Computed values

r²SCAN run on Zr3IrN [Cmcm] finished: shear elastic modulus = 82.5 GPa, E-modulus = 215 GPa, Poisson's ratio σ = 0.30, density = 9.41 g/cm^3, hydrostatic bulk modulus = 184 GPa, A^U = 0.43
r²SCAN run on WMn₃Al₄Si₄ [No. 129] finished: shear elastic modulus = 143 GPa, E-modulus = 341 GPa
r²SCAN run on TiV₂C₃ [No. 12] finished: shear elastic modulus = 220 GPa, E-modulus = 531 GPa
r²SCAN+rVV10 run on CsTmCoS₃ [No. 63] finished: shear elastic modulus = 23.0 GPa, E-modulus = 56.8 GPa, Poisson's ratio σ = 0.24, density = 4.94 g/cm^3, hydrostatic bulk modulus = 34.3 GPa, A^U = 0.94
r²SCAN run on sodium ditellurite (Na₂Te₂O₅) [No. 15] finished: shear elastic modulus = 19.9 GPa, E-modulus = 50.1 GPa, Poisson's ratio σ = 0.26, density = 4.63 g/cm^3, hydrostatic bulk modulus = 32.8 GPa, A^U = 0.84; vs measured: Na2Te2O5 (amorphous): density = 4.2 g/cm³
r²SCAN run on Ba₂SrIn₂ [No. 12] finished: shear elastic modulus = 7.9 GPa, E-modulus = 20.9 GPa, Poisson's ratio σ = 0.33, density = 4.91 g/cm^3, hydrostatic bulk modulus = 20.6 GPa, A^U = 2.8
r²SCAN run on Rh₂GaSn [No. 123] finished: shear elastic modulus = 49.7 GPa, E-modulus = 137 GPa, Poisson's ratio σ = 0.38, density = 10.7 g/cm^3, hydrostatic bulk modulus = 183 GPa, A^U = 0.93
r²SCAN run on Hf₂Ti₃Ge₄ [No. 14] finished: shear elastic modulus = 93 GPa, E-modulus = 229 GPa
r²SCAN run on double perovskite barium lutetium tantalate finished: shear elastic modulus = 96.7 GPa, E-modulus = 241 GPa, Poisson's ratio σ = 0.24, density = 8.19 g/cm^3, hydrostatic bulk modulus = 157 GPa, A^U = 0.14
r²SCAN run on Fe₅Ni₇ [No. 12] finished: shear elastic modulus = 67 GPa, E-modulus = 179 GPa
r²SCAN+rVV10 run on AgInSnS₄ [No. 74] finished: shear elastic modulus = 23 GPa, E-modulus = 64 GPa
r²SCAN+rVV10 run on C22H34Cu2I2O4S4 [C2/m] finished: shear elastic modulus = 8.0 GPa, E-modulus = 20.2 GPa, Poisson's ratio σ = 0.26, density = 2.13 g/cm^3, hydrostatic bulk modulus = 13.5 GPa, A^U = 0.50
r²SCAN run on CeOs₂Si₂ [No. 139] finished: shear elastic modulus = 91.3 GPa, E-modulus = 229 GPa, Poisson's ratio σ = 0.25, density = 11.1 g/cm^3, hydrostatic bulk modulus = 153 GPa, A^U = 0.20
r²SCAN run on SrMg₉Zn₃ [No. 12] finished: shear elastic modulus = 28.4 GPa, E-modulus = 69.7 GPa, Poisson's ratio σ = 0.23, density = 2.95 g/cm^3, hydrostatic bulk modulus = 42.4 GPa, A^U = 0.29
r²SCAN run on MnPt₅ [No. 65] finished: shear elastic modulus = 84.9 GPa, E-modulus = 228 GPa, Poisson's ratio σ = 0.34, density = 18.9 g/cm^3, hydrostatic bulk modulus = 239 GPa, A^U = 0.56
r²SCAN run on TlDy₃Te₂ [No. 71] finished: shear elastic modulus = 34 GPa, E-modulus = 85 GPa